First-principles data

| Crystal | Symmetry | Method | Result |
|---|---|---|---|
| C10H10F6O | P-1 | r²SCAN+rVV10 | average atomic basin volume of carbon from Bader analysis 7.1 Å³; average atomic basin volume of hydrogen from Bader analysis 6.1 Å³; average atomic basin volume of oxygen from Bader analysis 17.6 Å³; average atomic basin volume of fluorine from Bader analysis 14.4 Å³ |
| lanthanum platinum antimonide La5PtSb2 | Pbam, #55 | r²SCAN+rVV10 | average atomic basin volume of lanthanum from Bader analysis 26.5 Å³; average atomic basin volume of platinum from Bader analysis 37.1 Å³; average atomic basin volume of antimony from Bader analysis 41.5 Å³ |